With r2SCAN, we obtain for CaIn3P3 (P3m1) a ρ_calc of 4.51 g cm⁻³, an E_compound − E_competing phases of 16 meV/atom and a cohesion energy of 3.43 eV/atom.
Calculations on BaSrSb (I4/mmm) with r2SCAN yield a ρ_calc of 4.67 g cm⁻³, an E_compound − E_competing phases of -11 meV/atom, a cohesion energy of 3.23 eV/atom and a total density of states (TDOS) at E_F of 0.22 per eV per atom.
In the lab, Bi2Ge2Te5 (trigonal, P-3m1) shows a density of 7.244 g/cm³ (from X-ray cell). With vdW-DF-cx, we obtain for Bi2Ge2Te5 (P3m1) a ρ_calc of 7.27 g cm⁻³.
With r²SCAN+rVV10, we obtain for KIBr₂Cl₂ (Fmmm) a ρ_calc of 3.28 g cm⁻³, an E_compound − E_competing phases of 8 meV/atom and a cohesion energy of 2.20 eV/atom.
With r2SCAN, we obtain for double perovskite Ba₂LuNbO₆ a ρ_calc of 7.16 g cm⁻³, an E_compound − E_competing phases of -83 meV/atom and a cohesion energy of 6.57 eV/atom.
With PBE, we obtain for Cr2PdPt (P4/mmm) a ρ_calc of 11.82 g cm⁻³, an E_compound − E_competing phases of 20 meV/atom, a cohesion energy of 4.55 eV/atom and a total density of states (TDOS) at E_F of 0.89 per eV per atom.
Calculations on NaRh₂NbO₆ (C2/m) with r2SCAN yield a ρ_calc of 5.17 g cm⁻³, an E_compound − E_competing phases of 120 meV/atom and a cohesion energy of 5.24 eV/atom.
When unstrained Pt (cubic, Fm-3m) is measured, the density is 21450 kg/m³ (293 K). Calculations on face-centered cubic platinum (under uniaxial strain of +4.5% in the [110] direction) with PBEsol yield a ρ_calc of 21.41 g cm⁻³, an average nearest-neighbor distance of 2.742 Å, a shortest Pt–neighbor distance in the first coordination shell of 2.742 Å, a d_max from Pt to its first coordination shell of 2.895 Å and an average lateral strain of -1.870 %.